MnRuAs6 [C2/m] | r2SCAN meta-GGA | N_3d(E_F) of Mn in states/(eV·Mn atom): 0.19 | N_4d(E_F) of Ru in states/(eV·Ru atom): 0.054 | N_4s(E_F) of As in states/(eV·As atom): 0.007 | N_4p(E_F) of As in states/(eV·As atom): 0.042
R-3c Ni3C(01-12) on Cmcm MgTi2O5(001) | r²SCAN+rVV10 with HSE06 band edges (remark: this method failed a lab check: a barrier's change between two metals on one substrate) | electron Schottky barrier: 0.77 eV | hole Schottky barrier: 3.68 eV
BaAu2Se2 [I41/amd] | r²SCAN+rVV10 | mean Bader effective charge Q_B of Ba: 1.48 e | mean Bader effective charge Q_B of Au: -0.06 e | mean Bader effective charge Q_B of Se: -0.68 e
Pd5Cu2Au [Immm] | r2SCAN meta-GGA | ΔE_f: 0.0 eV atom⁻¹
Ag2ZnSiTe4 [I-4] | HSE06+D3 | average volume per atom: 28 Å³ per atom
SiSe3 [Cc] | r²SCAN+rVV10 | density: 4.02 g/cm^3 | energy relative to competing phases: 31 meV per atom | cohesive energy (E_coh): 3.58 eV atom⁻¹
Ca2NF [Fd-3m], Ca vacancy, in the growth that favours it most | r²SCAN with HSE06 band edges | formation energy in the +4 charge state with the Fermi level at the valence band maximum: 0.14 eV | formation energy in the +3 charge state with the Fermi level at the valence band maximum: 0.83 eV | formation energy in the -1 charge state with the Fermi level at the valence band maximum: 4.52 eV | formation energy in the -2 charge state with the Fermi level at the valence band maximum: 6.07 eV
Co2NiAg [I4/mmm] | vdW-DF-C09 | density of states within about 0.4 eV of the Fermi energy: 1.332 states/eV per atom | spin polarization ratio near the Fermi energy: -74.15 % | maximum local spin moment: 1.696 μ_B
CdHg5Se2Te4 [Cm], P = 3 GPa | Stillinger-Weber (force field) | average volume per atom: 30 Å³ per atom
LiNbS2 [P-6m2] | DFT-LDA | electron effective mass m*: 0.46 mₑ
Sr2Zn4Sn3Bi [P-4m2] | r2SCAN meta-GGA | N_4d(E_F) of Sr in states/(eV·Sr atom): 0.14 | N_3d(E_F) of Zn in states/(eV·Zn atom): 0.007 | N_5s(E_F) of Sn in states/(eV·Sn atom): 0.022 | N_5p(E_F) of Sn in states/(eV·Sn atom): 0.34 | N_6s(E_F) of Bi in states/(eV·Bi atom): 0.037 | N_6p(E_F) of Bi in states/(eV·Bi atom): 0.27
HfCu2Al [P63/mmc], fixed TiCu2Al cell | DFT (PBEsol) | phonon contribution to the basal-plane electrical resistivity at room temperature: 19.79 micro-ohm cm | phonon-limited electrical resistivity ρ_c at room temperature: 15.41 micro-ohm cm | electron-phonon mass enhancement parameter λ: 0.216 | electron mean free path (EMFP) at room temperature: 11.16 nm
RbAu [Fm-3m] | r²SCAN with independent particles and HSE06's gap, at long wavelengths | independent-particle birefringence Δn in the long-wavelength limit: 0.000 | n(0) (IPA): 2.12
MnFe2Zn6 [C2/m] | r2SCAN meta-GGA | average volume per atom: 13 Å³ per atom
Na3Ba2YbBiSb2 [Amm2] | HSE06 hybrid DFT | calculated band gap: 1.2 eV
Hg4SiS6 [Cc] | r2SCAN meta-GGA | electric field gradient (EFG) V_zz at silicon nuclei: -0.93 ×10²¹ V/m² | η of the EFG at Si: 0.91
Y3InS [Cmcm] | r²SCAN+rVV10 | modulus of elasticity in shear: 41.5 GPa | tensile modulus: 104 GPa | Poisson's ratio ν: 0.26 | density: 5.24 g/cm^3 | K: 70.3 GPa | universal anisotropy: 0.56
Cs2GeTe4 [Pnma] | r²SCAN+rVV10 | modulus of elasticity in shear: 10.5 GPa | tensile modulus: 26.0 GPa | Poisson's ratio ν: 0.24 | density: 5.09 g/cm^3 | K: 16.6 GPa | universal anisotropy: 0.40; vs experimental value: Cs2GeTe4 (orthorhombic): density = 5.06 g/cm³ (single crystal, X-ray density from lattice parameters)
TiVAl2 [I4/mmm], (100) surface, 5.8 Å film | r²SCAN+D3(BJ)-ATM (remark: doubtful) | spin polarization ratio near the Fermi energy: -26.45 % | maximum local spin moment: 2.065 μ_B
Ta2CoP [Amm2] | r2SCAN meta-GGA | electric field gradient (EFG) V_zz at cobalt nuclei: -0.79 ×10²¹ V/m² | η of the EFG at Co: 0.15 | Co quadrupolar coupling constant C_Q (absolute value): 8.04 MHz | highest nuclear quadrupole resonance frequency of cobalt: 1.72 MHz | electric field gradient (EFG) V_zz at phosphorus nuclei: -1.49 ×10²¹ V/m² | η of the EFG at P: 0.44
SnSO4 [Pnma] | r²SCAN and r²SCAN+rVV10 | static k value: 15
Rb2CoF4 (001) surface [I4/mmm], 20.5 Å thick film | BLYP | net spin moment: 0.4 μ_B/atom
AuGaTe [P21/c] | r²SCAN+rVV10 and r²SCAN | mean longitudinal optical phonon energy: 18 meV
Nb5Ru6In [P2/m] | r2SCAN meta-GGA | mean interband ε″ (800–2500 nm): 46
Zn2InGa2 (112) surface [I4/mmm], top layer Zn, then InGa2 | r2SCAN meta-GGA | mean of the two principal surface stresses (tension positive): 1.4 N/m
Ba2Au2Sn [C2/c], 119Sn Mössbauer spectrum | r2SCAN meta-GGA | Sn IS vs. CaSnO3 or SnO2: 1.97 mm/s | Sn quadrupole splitting: -0.94 mm/s | electric field gradient (EFG) V_zz at tin nuclei: 11.2 ×10²¹ V/m² | η of the EFG at Sn: 0.29
Ba2CuSb2 [C2/m] | r²SCAN+rVV10 | interband absorption edge: 0.65 eV | solar absorptance α_s (opaque): 60 % | luminous transmittance T_lum for a 10 nm thin film: 30 % | hyperbolic spectral bandwidth Δ(ħω): 0.00 eV | mean interband ε″ (800–2500 nm): 4.0
ZrTiSnS6 [P3m1], -1% uniaxial strain along [11-20] | HSE06+D3(BJ) | lowest q = 0 optical phonon frequency ν_opt (minus sign if imaginary): 29.86 cm⁻¹
CuZrTe2 [P21/m] | r²SCAN+rVV10 | electric field gradient (EFG) V_zz at copper nuclei: 1.47 ×10²¹ V/m² | η of the EFG at Cu: 0.50 | Cu quadrupolar coupling constant C_Q (absolute value): 7.83 MHz | highest nuclear quadrupole resonance frequency of copper: 4.08 MHz | electric field gradient (EFG) V_zz at zirconium nuclei: -3.93 ×10²¹ V/m² | η of the EFG at Zr: 0.66
PtBiSb [P213] | r2SCAN meta-GGA | optical absorption per unit volume of a small spherical particle in water between 400 and 700 nm: 9.3 μm²/μm³ | optical absorption per unit volume of a small spherical particle in water between 700 and 1350 nm: 2.7 μm²/μm³
Zr4FeCo [I422] | r2SCAN meta-GGA | density: 7.08 g/cm^3 | energy relative to competing phases: 81 meV per atom | cohesive energy (E_coh): 5.43 eV atom⁻¹ | density of states at the Fermi level: 0.75 per eV per atom
LiUBr5 [C2/c] | r²SCAN+U | valence-band effective DOS at room temperature: 2e+20 per cm³ | VB1–VB2 splitting in the spin channel of the VBM: 0.00 eV | energy distance to the opposite-spin VBM: 0.64 eV